crystal & space group & theory & attenuation length at a wavelength of 30.4 nm from time-dependent DFT [nm] & attenuation length at a wavelength of 58.4 nm from time-dependent DFT [nm] & TD-DFT reflectivity R at λ = 30.4 nm [%] & TD-DFT reflectivity R at λ = 58.4 nm [%] \\
\hline
monoclinic Fe(SCN)2 & C2/m & r²SCAN & 40.7 & 12.6 & 0.30 & 8.24 \\